{"compound": "Ba4SnSb", "space_group": "I4mm", "method": "r²SCAN", "redness a* less yellowness b*": 7.1}